Within DFT-r2SCAN, CaMg2Ga4 [#15] is found to have a number of electrons in occupied 4s states per Ga atom of 1.2, an occupied Ga 4s band center relative to the Fermi level of -6.34 eV, a number of electrons in occupied 4p states per Ga atom of 2.7 and an occupied Ga 4p band center relative to the Fermi level of -2.67 eV.